Calculated properties

crystal, space group, theory, wavelength of the dip in R(λ) [nm], reflectance at the dip minimum [%]
V2PdC, R-3m, r²SCAN, 500, 48
La6CuSe5, C2/m, r2SCAN+rVV10, 530, 13